crystal  space group  functional  result
Ti2SbS6  No. 12  r2SCAN+rVV10  exfoliation energy 17.4 meV/Å²; exfoliation energy 62 meV/atom; exfoliation energy from a better stacking 19.1 meV/Å²; layer states at Fermi level 0.21 per eV per atom; layer work function 5.86 eV
2H-molybdenum ditelluride  -  r2SCAN+rVV10  exfoliation energy 22.5 meV/Å²